Calculations on In3SnS6 (P21/m) with r2SCAN+rVV10 yield a mean Bader atomic volume of indium of 15.4 Å^3, a mean Bader atomic volume of tin of 18.0 Å^3 and a mean Bader atomic volume of sulfur of 25.3 Å^3. Calculations on Y$_3$Ag$_3$ZrTe$_8$ (R-3m, #166) with r2SCAN+rVV10 yield a mean Bader atomic volume of silver of 20.6 Å^3, a mean Bader atomic volume of yttrium of 16.4 Å^3, a mean Bader atomic volume of zirconium of 15.4 Å^3 and a mean Bader atomic volume of tellurium of 40.6 Å^3. With DFT (r2SCAN), we obtain for Ti$_2$NbTe (P4/mmm, #123) a mean Bader atomic volume of titanium of 12.7 Å^3, a mean Bader atomic volume of niobium of 21.2 Å^3 and a mean Bader atomic volume of tellurium of 26.3 Å^3. Calculations on Sc$_3$MgFe$_8$ (R3m, #160) with DFT (r2SCAN) yield a mean Bader atomic volume of scandium of 11.2 Å^3, a mean Bader atomic volume of magnesium of 6.0 Å^3 and a mean Bader atomic volume of iron of 17.0 Å^3. With DFT (r2SCAN), we obtain for Ni$_2$IrGa$_3$ (P4/mmm, #123) a mean Bader atomic volume of nickel of 12.1 Å^3, a mean Bader atomic volume of iridium of 17.9 Å^3 and a mean Bader atomic volume of gallium of 11.2 Å^3. With DFT (r2SCAN), we obtain for Ni14AlSi (P4/mmm) a mean Bader atomic volume of nickel of 11.0 Å^3, a mean Bader atomic volume of aluminum of 4.8 Å^3 and a mean Bader atomic volume of silicon of 11.0 Å^3. Calculations on Sr$_2$GaSbO$_6$ (P2$_1$/c, #14) with DFT (r2SCAN) yield a mean Bader atomic volume of strontium of 15.5 Å^3, a mean Bader atomic volume of gallium of 6.8 Å^3, a mean Bader atomic volume of antimony of 8.5 Å^3 and a mean Bader atomic volume of oxygen of 12.6 Å^3.